First-principles data

We ran r2SCAN on Sc6PtBi2 in P-62m and found that its volume of the unit cell is 211.1 Å³ and its number of atoms in the cell is 9. We ran r2SCAN+rVV10 on HgInGaS4 in I-4 and found that its volume of the unit cell is 339.4 Å³, its number of formula units Z is 2 and its volume per atom is 24.24 Å³. When CoSn3 in Cmce is calculated with r2SCAN, the volume of the unit cell is 675.8 Å³ and the number of atoms in the cell is 32. We ran r2SCAN on Cs2ZrMoO6 in Fm-3m and found that its volume of the unit cell (40 atoms) is 570.8 Å³. We ran AM05 on Na2Ga2GeS6 in Fdd2 and found that its volume of the unit cell is 2119 Å³ and its number of formula units Z is 8. We ran mBEEF on ScPd8 in I4/mmm and found that its volume of the unit cell is 272.2 Å³ and its number of atoms in the cell is 18. We ran HSE06+D3 on C2ClNO in P-1 and found that its volume of the unit cell (10 atoms) is 186.8 Å³. When Sr2ScBiO6 in P2_1/c is calculated with HSE06, the volume of the unit cell is 273.9 Å³, the number of atoms in the cell is 20 and the volume per atom is 13.69 Å³. When Zr3RhAl3Ge2 in P-62m is calculated with r2SCAN, the volume of the unit cell (9 atoms) is 155.3 Å³. When AgPdAuO4 in Imma is calculated with r2SCAN, the volume of the unit cell (28 atoms) is 373.5 Å³. When ZrTi7Au2Ag2 in I4mm is calculated with EAM (force field) (remark: doubtful: it relaxed to a cell whose proportions differ from the given one's by over 8%), the volume of the unit cell is 442.1 Å³ and the number of atoms in the cell is 24. When Al2GaP2As in P3m1 is calculated with PET-OMat-S (machine-learned potential), the volume of the unit cell is 130.4 Å³ and the number of atoms in the cell is 6. When V3(PO4)2 in Cmce is calculated with r2SCAN+U, the volume of the unit cell is 1604 Å³ and the number of atoms in the cell is 156. When Ca3Tl2Pb7H4 in P4/mmm is calculated with r2SCAN+rVV10, the volume of the unit cell is 380.0 Å³ and the number of formula units Z is 1. We ran PBEsol on Ag6SnSb in P-6m2 and found that its volume of the unit cell is 147.1 Å³ and its number of formula units Z is 1. We ran r2SCAN on YInGa2N4 in I-4 and found that its volume of the unit cell is 221.7 Å³, its number of formula units Z is 2 and its volume per atom is 13.86 Å³. We ran r2SCAN+D3(BJ)-ATM on KNaTl2O2 in Cm and found that its volume of the unit cell is 257.3 Å³ and its number of atoms in the cell is 12. When wurtzite MgO in P6_3mc is calculated with RPBE, the volume of the unit cell is 51.23 Å³ and the number of formula units Z is 2. We ran PBE on Sb4Ga4P5As3 in Cm and found that its volume of the unit cell is 814.0 Å³ and its number of atoms in the cell is 32. We ran TM on NbPt2 in Immm and found that its volume of the unit cell is 93.65 Å³ and its number of formula units Z is 2. When AgTe in Pbca is calculated with PBE, the volume of the unit cell (Z = 8) is 451.0 Å³. When InGa2AlSe6 in R3 is calculated with PBE, the volume of the unit cell (hexagonal axes) is 692.3 Å³ and the number of formula units Z is 3. When 1T-HfS2 in P-3m1 is calculated with LDA, the volume of the unit cell is 61.89 Å³ and the number of atoms in the cell is 3. We ran SevenNet-0 (machine-learned potential) on NiAs-type MnSb in P6_3/mmc and found that its volume of the unit cell is 81.10 Å³, its number of atoms in the cell is 4 and its volume per atom is 20.27 Å³.